Compound & Symmetry & Case & Theory & Remark & Result \\
\hline
AgAlGeSe$_{4}$ & I-4 & calculated at 600 K & r²SCAN+rVV10 & - & lattice thermal conductivity along the a axis 1.1 W m-1 K-1; lattice thermal conductivity κ$_{l}$ in the b direction 1.1 W m-1 K-1; c-axis phonon thermal conductivity k$_{ph}$ 1.1 W m-1 K-1 \\
jeppeite (K$_{2}$Ti$_{6}$O$_{13}$) & - & calculated at 600 K & r²SCAN & - & lattice thermal conductivity along the a axis 1.8 W m-1 K-1; lattice thermal conductivity κ$_{l}$ in the b direction 3.3 W m-1 K-1; c-axis phonon thermal conductivity k$_{ph}$ 2.7 W m-1 K-1 \\
SrMnSeO6 & P312 & at 600 K & r²SCAN+U & - & lattice thermal conductivity (k$_{L}$) 5.6 W m-1 K-1; lattice contribution to thermal conductivity in the isotopically pure limit 5.6 W m-1 K-1; κ$_{lat}$ (grain size 100 nm) 4.5 W m-1 K-1; lattice thermal diffusivity 1.9 mm²/s; constant-volume volumetric heat capacity ρc_v 2.99 MJ/(m³ K); heat-capacity-weighted anharmonic linewidth-to-frequency ratio in percent 1.9 \\
Mg$_{2}$NiCr$_{3}$S$_{8}$ & R-3m & calculated at 300 K & r²SCAN & metallic, and in good metals electrons carry most of the heat; the lattice part leaves out scattering by electrons, so may be too high & lattice thermal conductivity (k$_{L}$) 6.1 W m-1 K-1; lattice contribution to thermal conductivity in the isotopically pure limit 6.1 W m-1 K-1; κ$_{lat}$ (grain size 100 nm) 3.8 W m-1 K-1; lattice thermal diffusivity 3.1 mm²/s; constant-volume volumetric heat capacity ρc_v 1.97 MJ/(m³ K); heat-capacity-weighted anharmonic linewidth-to-frequency ratio in percent 1.4 \\
CuGe2P3 & Cc & at 600 K & r²SCAN & - & lattice thermal conductivity (k$_{L}$) 17 W m-1 K-1; lattice contribution to thermal conductivity in the isotopically pure limit 17 W m-1 K-1; κ$_{lat}$ (grain size 100 nm) 7.8 W m-1 K-1; lattice thermal diffusivity 8.1 mm²/s; constant-volume volumetric heat capacity ρc_v 2.09 MJ/(m³ K); heat-capacity-weighted anharmonic linewidth-to-frequency ratio in percent 1.6 \\
BaTeF & C2/m & calculated at 300 K & r²SCAN+rVV10 & - & lattice thermal conductivity along the a axis 2.0 W m-1 K-1; lattice thermal conductivity κ$_{l}$ in the b direction 2.3 W m-1 K-1; c-axis phonon thermal conductivity k$_{ph}$ 1.2 W m-1 K-1 \\
Ca$_{3}$VN$_{3}$ & Cmcm & calculated at 600 K & r²SCAN & - & lattice thermal conductivity along the a axis 3.4 W m-1 K-1; lattice thermal conductivity κ$_{l}$ in the b direction 4.0 W m-1 K-1; c-axis phonon thermal conductivity k$_{ph}$ 4.7 W m-1 K-1 \\
NiPdO$_{3}$ & R-3 & calculated at 600 K & r²SCAN+U & - & lattice thermal conductivity (k$_{L}$) 11 W m-1 K-1; lattice contribution to thermal conductivity in the isotopically pure limit 11 W m-1 K-1; κ$_{lat}$ (grain size 100 nm) 7.3 W m-1 K-1; lattice thermal diffusivity 3.0 mm²/s; constant-volume volumetric heat capacity ρc_v 3.70 MJ/(m³ K); heat-capacity-weighted anharmonic linewidth-to-frequency ratio in percent 1.8 \\